formula; symmetry; functional; result
monoclinic C₁₀H₁₄N₄O₂; Cc; r²SCAN+rVV10; "DOS effective mass md* of the conduction band 4.1 m_0; CB effective density of states at 300 K 2.1e+20 per cm³; energy distance from the lowest conduction band to the next 0.11 eV; effective mass (holes) 7.9 m_0; density of states effective mass of holes 7.2 m_0; valence-band effective DOS at 300 K 4.9e+20 per cm³"
orthorhombic ordered PbZr₀.₂Ti₀.₈O₃; Cmm2; DFT (r2SCAN); "DOS effective mass md* of the conduction band 2.5 m_0; CB effective density of states at 300 K 1e+20 per cm³; energy distance from the lowest conduction band to the next 0.33 eV; effective mass (holes) 0.59 m_0; density of states effective mass of holes 1.0 m_0; valence-band effective DOS at 300 K 2.5e+19 per cm³"
rhombohedral SrIn₂SnCl₆; R3; r²SCAN+rVV10; "DOS effective mass md* of the conduction band 2.7 m_0; CB effective density of states at 300 K 1.1e+20 per cm³; energy distance from the lowest conduction band to the next 0.45 eV; effective mass (holes) 1.6 m_0; density of states effective mass of holes 1.5 m_0; valence-band effective DOS at 300 K 4.6e+19 per cm³"
Ta9O21(AsO4); I-4; DFT (r2SCAN); "DOS effective mass md* of the conduction band 1.8 m_0; CB effective density of states at 300 K 5.8e+19 per cm³; energy distance from the lowest conduction band to the next 0.34 eV; effective mass (holes) 11 m_0; density of states effective mass of holes 8.0 m_0; valence-band effective DOS at 300 K 5.7e+20 per cm³"
trigonal PbZnMnF₆; P3̄1c; r²SCAN+U; "DOS effective mass md* of the conduction band 0.39 m_0; CB effective density of states at 300 K 6.1e+18 per cm³; splitting between the lowest CB and the next like-spin CB 1.07 eV; spin splitting between the conduction band edges 0.21 eV; effective mass (holes) 4.1 m_0; density of states effective mass of holes 3.3 m_0"
orthorhombic CeY₂PuO₈; Pmmm; DFT (r2SCAN); "DOS effective mass md* of the conduction band 6.1 m_0; CB effective density of states at 300 K 3.7e+20 per cm³; splitting between the lowest CB and the next like-spin CB 0.39 eV; effective mass (holes) 2.7 m_0; density of states effective mass of holes 3.4 m_0; valence-band effective DOS at 300 K 1.6e+20 per cm³"
monoclinic Li₂CrP₂O₇; P2₁; r²SCAN+U; "DOS effective mass md* of the conduction band 4.5 m_0; CB effective density of states at 300 K 2.4e+20 per cm³; splitting between the lowest CB and the next like-spin CB 0.10 eV; spin splitting between the conduction band edges 0.75 eV; effective mass (holes) 10 m_0; density of states effective mass of holes 7.0 m_0"
monoclinic Cs₂NdSmSe₄; P2/m; r²SCAN+rVV10; "DOS effective mass md* of the conduction band 1.1 m_0; CB effective density of states at 300 K 3e+19 per cm³; energy distance from the lowest conduction band to the next 0.00 eV; effective mass (holes) 0.76 m_0; density of states effective mass of holes 1.5 m_0; valence-band effective DOS at 300 K 4.5e+19 per cm³"
monoclinic TiP₃O₉; Cc; r²SCAN+U; "DOS effective mass md* of the conduction band 4.6 m_0; CB effective density of states at 300 K 2.5e+20 per cm³; splitting between the lowest CB and the next like-spin CB 0.03 eV; spin splitting between the conduction band edges 0.66 eV; effective mass (holes) 27 m_0; density of states effective mass of holes 12 m_0"
triclinic C₁₈H₁₈N₈Pd; P1̄; r²SCAN+rVV10; "DOS effective mass md* of the conduction band 4.0 m_0; CB effective density of states at 300 K 2e+20 per cm³; energy distance from the lowest conduction band to the next 0.26 eV; effective mass (holes) 11 m_0; density of states effective mass of holes 8.3 m_0; valence-band effective DOS at 300 K 6e+20 per cm³"
Rb3La2BiSe6; C2/m; r²SCAN+rVV10; "DOS effective mass md* of the conduction band 2.2 m_0; CB effective density of states at 300 K 8.3e+19 per cm³; energy distance from the lowest conduction band to the next 0.09 eV; effective mass (holes) 2.3 m_0; density of states effective mass of holes 6.8 m_0; valence-band effective DOS at 300 K 4.5e+20 per cm³"
monoclinic Cs₃Ge₂BO₇; C2/c; DFT (r2SCAN); "DOS effective mass md* of the conduction band 0.44 m_0; CB effective density of states at 300 K 7.2e+18 per cm³; energy distance from the lowest conduction band to the next 1.20 eV; effective mass (holes) 13 m_0; density of states effective mass of holes 14 m_0; valence-band effective DOS at 300 K 1.3e+21 per cm³"
tetragonal ordered KGa₀.₅Al₀.₅Se₂; I4̄; r²SCAN+rVV10; "DOS effective mass md* of the conduction band 0.30 m_0; CB effective density of states at 300 K 4.2e+18 per cm³; energy distance from the lowest conduction band to the next 1.19 eV; effective mass (holes) 0.80 m_0; density of states effective mass of holes 0.80 m_0; valence-band effective DOS at 300 K 1.8e+19 per cm³"
tetragonal Ba₈Bi₄OF₂; I4/mmm; r²SCAN+rVV10; "DOS effective mass md* of the conduction band 0.92 m_0; CB effective density of states at 300 K 2.2e+19 per cm³; energy distance from the lowest conduction band to the next 0.33 eV; effective mass (holes) 0.37 m_0; density of states effective mass of holes 0.95 m_0; valence-band effective DOS at 300 K 2.3e+19 per cm³"
SrAl4Sb2O12; I4/m; DFT (r2SCAN); "DOS effective mass md* of the conduction band 0.44 m_0; CB effective density of states at 300 K 7.4e+18 per cm³; energy distance from the lowest conduction band to the next 1.16 eV; effective mass (holes) 2.0 m_0; density of states effective mass of holes 1.9 m_0; valence-band effective DOS at 300 K 6.4e+19 per cm³"
Zr2O(PO4)2; Cmce; DFT (r2SCAN); "DOS effective mass md* of the conduction band 6.9 m_0; CB effective density of states at 300 K 4.6e+20 per cm³; energy distance from the lowest conduction band to the next 0.00 eV; effective mass (holes) 3.9 m_0; density of states effective mass of holes 5.9 m_0; valence-band effective DOS at 300 K 3.6e+20 per cm³"